La$_2$GeAs [Cmcm]; r2SCAN+rVV10; mean ε2 over 800–2500 nm (interband only, no Drude term) 14